DFT results

Formula & Functional & Remark & Result \\
\hline
Im-3m Na(110) on Imma Zn2SnO4(010) [spinel (110)] & r2SCAN+rVV10 & this method failed a lab check: work of separation & work of separation per unit area 2.33 J m-2 \\
P4/nmm NdSF(001) on Pm-3m BaSnO3(110), fit 2 & r2SCAN+rVV10 & - & work of separation per unit area 1.11 J m-2; minimum interfacial distance 2.34 angstrom; interfacial dipole shift 1.65 eV \\
Al (111) grown on Ni2B (101) & r2SCAN+rVV10 & - & work of separation per unit area 4.07 J m-2; minimum interfacial distance 2.23 angstrom; contact potential difference (CPD) -0.864 eV \\
Ti (0001) grown on CeO2 (111) & r2SCAN+rVV10 & this method failed a lab check: work of separation & work of separation per unit area 3.74 J m-2 \\